Formula; Space group; Theory; Result
monoclinic In2Ag2Te3Se; C2; r²SCAN+rVV10; "cell volume 510.2 Å³; number of formula units Z 2"
Co2Rh3Pt2; C2/m; DFT (PBEsol); "cell volume 185.1 Å³; number of atoms in the cell 14"
BaHoCo2O6; R3; DFT (PBEsol); cell volume (hexagonal axes, Z = 3) 328.8 Å³
orthorhombic AlZr3Hf2; Amm2; r2SCAN meta-GGA; cell volume (12 atoms) 260.0 Å³
monoclinic Sn2GeSi; C2/m; MACE-MPA-0 (machine-learned potential); "cell volume 444.0 Å³; number of formula units Z 4"
orpiment (As2S3); -; revTPSS; cell volume (20 atoms) 482.8 Å³
bct Sn; I4/mmm; DFT (PBEsol); "cell volume 52.27 Å³; number of atoms in the cell 2"
monoclinic Sc2TlK3S6; C2/m; HSE06 hybrid DFT; cell volume (24 atoms) 571.9 Å³
tetragonal Ni2LaP2; I4/mmm; r2SCAN meta-GGA; cell volume (10 atoms) 154.5 Å³
Mn4GeSi3; R3; r2SCAN meta-GGA; "cell volume (hexagonal axes) 293.0 Å³; number of formula units Z 3"
monoclinic SnNa5P3; P21/c; r2SCAN meta-GGA; cell volume (36 atoms) 816.8 Å³
SmLaRh2Pt2; Imm2; DFT (PBEsol); "cell volume 221.0 Å³; number of formula units Z 2"